With r²SCAN+rVV10, we obtain for tetragonal ordered Ni2Ge0.5Si0.5 (P4mm) a volume of the conventional unit cell of 69.40 Å³ and a number of atoms in the cell of 6.
With r²SCAN+D4, we obtain for cubic indium monoselenide (F-43m) a unit cell volume (8 atoms) of 273.2 Å³.
With PBE+D3(BJ), we obtain for monoclinic V3ZrSe6Te2 (Pm) a unit cell volume (12 atoms) of 256.6 Å³.
Calculations on tetragonal CoNiSiP (P4/nmm) with r2SCAN yield a cell volume of 89.20 Å³ and a number of atoms in the cell of 8.